{"formula": "SrZr4(PO4)6", "sg": "R-3", "case": "Sr on Zr's site, site 6c at 0 0 0.15", "xc": "r2SCAN with HSE06 band edges", "remark": "further charges may be stable", "charge-state transition level (-1/-2) referenced to the VBM [eV]": 2.29, "charge-state transition level (-1/-2) under the CBM [eV]": 4.12}
{"formula": "ordered Cd0.5Zn0.5Se", "sg": "Pmn21", "case": "Se(i) center", "xc": "HSE", "charge-state transition level (+1/0) referenced to the VBM [eV]": 0.24, "charge-state transition level (+1/0) under the CBM [eV]": 1.61}
{"formula": "zinc-blende indium phosphide", "sg": "F-43m", "case": "Cd(In)–Zn(In) center", "xc": "HSE", "remark": "Cd_In–Zn_In(-1) may not be converged", "charge-state transition level (-1/-2) referenced to the VBM [eV]": 0.32, "charge-state transition level (-1/-2) under the CBM [eV]": 1.03}
{"formula": "Ba(AsF6)2", "sg": "P1", "case": "interstitial H", "xc": "HSE", "charge-state transition level (+1/-1) referenced to the VBM [eV]": 5.15, "charge-state transition level (+1/-1) under the CBM [eV]": 2.90}
{"formula": "B4 zinc oxide", "case": "Si(Zn)–H(i) center", "xc": "PBE0", "charge-state transition level (+3/+1) referenced to the VBM [eV]": 2.65}
{"formula": "LiSi2N3", "sg": "Cmc21", "case": "Li vacancy", "xc": "r2SCAN with HSE06 band edges", "remark": "further charges may be stable", "charge-state transition level (0/-1) referenced to the VBM [eV]": 1.32, "charge-state transition level (0/-1) under the CBM [eV]": 5.19}
{"formula": "ZrCuNaS3", "sg": "Cmcm", "case": "Nb(Zr) center", "xc": "r2SCAN with HSE06 band edges", "charge-state transition level (+1/0) referenced to the VBM [eV]": 0.80, "charge-state transition level (+1/0) under the CBM [eV]": 0.60}
{"formula": "2H-copper aluminum oxide", "case": "V(O) center", "xc": "DD-RSH-CAM", "remark": "further charges may be stable", "charge-state transition level (+2/+1) referenced to the VBM [eV]": 0.82, "charge-state transition level (+2/+1) under the CBM [eV]": 3.52, "charge-state transition level (+1/0) referenced to the VBM [eV]": 1.72, "charge-state transition level (+1/0) under the CBM [eV]": 2.63}
{"formula": "GeSeS", "sg": "P21/c", "case": "Al(Ge) center", "xc": "DD-RSH-CAM", "remark": "further charges may be stable", "charge-state transition level (0/-1) referenced to the VBM [eV]": 0.81, "charge-state transition level (0/-1) under the CBM [eV]": 2.38}
{"formula": "TeSeO4", "sg": "Cc", "case": "Sn(Te) center", "xc": "DD-RSH-CAM", "remark": "further charges may be stable", "charge-state transition level (0/-2) referenced to the VBM [eV]": 3.22, "charge-state transition level (0/-2) under the CBM [eV]": 2.03}
{"formula": "witherite (barium carbonate)", "case": "Cl(O) center, site 4c at 0.09 0.25 0.6", "xc": "HSE", "charge-state transition level (+1/0) referenced to the VBM [eV]": 3.14, "charge-state transition level (+1/0) under the CBM [eV]": 3.13, "charge-state transition level (0/-1) referenced to the VBM [eV]": 3.73, "charge-state transition level (0/-1) under the CBM [eV]": 2.54}
{"formula": "α-germanium monosulfide", "case": "P(S) center", "xc": "r2SCAN+rVV10 with HSE06 band edges", "charge-state transition level (0/-1) referenced to the VBM [eV]": 0.09, "charge-state transition level (0/-1) under the CBM [eV]": 1.60}
{"formula": "In2GeSe", "sg": "I-42d", "case": "Se(In) center", "xc": "DD-RSH-CAM", "charge-state transition level (+1/0) referenced to the VBM [eV]": 0.06, "charge-state transition level (+1/0) under the CBM [eV]": 0.48, "charge-state transition level (0/-1) referenced to the VBM [eV]": 0.52, "charge-state transition level (0/-1) under the CBM [eV]": 0.02}
{"formula": "monoclinic hafnium oxide", "case": "Ta(Hf) center", "xc": "HSE", "charge-state transition level (+1/0) referenced to the VBM [eV]": 4.46, "charge-state transition level (+1/0) under the CBM [eV]": 1.26, "charge-state transition level (0/-1) referenced to the VBM [eV]": 5.07, "charge-state transition level (0/-1) under the CBM [eV]": 0.65}
{"formula": "NaVO2F2", "sg": "P21", "case": "Si on V's site", "xc": "HSE", "charge-state transition level (+2/+1) referenced to the VBM [eV]": 1.62, "charge-state transition level (+2/+1) under the CBM [eV]": 2.24, "charge-state transition level (+1/0) referenced to the VBM [eV]": 2.04, "charge-state transition level (+1/0) under the CBM [eV]": 1.82, "charge-state transition level (0/-1) referenced to the VBM [eV]": 2.91, "charge-state transition level (0/-1) under the CBM [eV]": 0.95}
{"formula": "zirconia", "sg": "Pca21", "case": "V(Zr) center", "xc": "HSE", "charge-state transition level (-1/-2) referenced to the VBM [eV]": 1.83, "charge-state transition level (-1/-2) under the CBM [eV]": 3.67, "charge-state transition level (-2/-4) referenced to the VBM [eV]": 1.91, "charge-state transition level (-2/-4) under the CBM [eV]": 3.59}
{"formula": "AlZn2AgTe4", "sg": "I-42m", "case": "N(Te) center", "xc": "r2SCAN+rVV10 with HSE06 band edges", "charge-state transition level (0/-1) referenced to the VBM [eV]": 0.05, "charge-state transition level (0/-1) under the CBM [eV]": 2.03}
{"formula": "Sc3YO6", "sg": "Ia-3", "case": "V(Sc) center", "xc": "r2SCAN with HSE06 band edges", "charge-state transition level (+3/+2) referenced to the VBM [eV]": 0.14, "charge-state transition level (+3/+2) under the CBM [eV]": 5.27, "charge-state transition level (+2/0) referenced to the VBM [eV]": 0.87, "charge-state transition level (+2/0) under the CBM [eV]": 4.54, "charge-state transition level (-2/-3) referenced to the VBM [eV]": 1.75, "charge-state transition level (-2/-3) under the CBM [eV]": 3.66}
{"formula": "HfSiO4", "sg": "I41/amd", "case": "Si vacancy", "xc": "PBE0", "remark": "v_Si(-4) may not be converged; v_Si can rearrange into a lower defect", "charge-state transition level (-1/-4) referenced to the VBM [eV]": 3.44}
{"formula": "HfZrO4", "sg": "Pc", "case": "La on Hf's site next to Ta on Hf's site, an ordered alloy", "xc": "PBE0", "remark": "some electrons of La_Hf–Ta_Hf(-3) may be the host's own", "charge-state transition level (-2/-3) referenced to the VBM [eV]": 5.58}
{"formula": "Ba2AsSe3Br", "sg": "Pnma", "case": "Br on Se's site, site 8d at 0.21 0.0 0.42", "xc": "HSE", "charge-state transition level (+1/0) referenced to the VBM [eV]": 1.07, "charge-state transition level (+1/0) under the CBM [eV]": 1.52, "charge-state transition level (0/-1) referenced to the VBM [eV]": 1.51, "charge-state transition level (0/-1) under the CBM [eV]": 1.08}
{"formula": "wurtzite aluminum nitride", "case": "Ge(Al)–Hf(Al) center", "xc": "r²SCAN", "charge-state transition level (+2/0) referenced to the VBM [eV]": 3.32, "charge-state transition level (0/-1) referenced to the VBM [eV]": 4.13, "charge-state transition level (-1/-2) referenced to the VBM [eV]": 4.80}
{"formula": "dicalcium aluminate", "sg": "Fmmm", "case": "Ca(Al) center, site 8g at 0.32 0 0", "xc": "r2SCAN with HSE06 band edges", "remark": "further charges may be stable", "charge-state transition level (0/-1) referenced to the VBM [eV]": 1.31, "charge-state transition level (0/-1) under the CBM [eV]": 3.85}
{"formula": "Bi₃B₅O₁₂", "sg": "Pnma", "case": "substitutional Ce on the Bi site, on the 8d position, fractional coordinates 0.01, 0.51, 0.6", "xc": "r2SCAN+rVV10 with HSE06 band edges", "charge-state transition level (+1/0) referenced to the VBM [eV]": 2.08, "charge-state transition level (+1/0) under the CBM [eV]": 2.62, "charge-state transition level (0/-1) referenced to the VBM [eV]": 4.20, "charge-state transition level (0/-1) under the CBM [eV]": 0.50}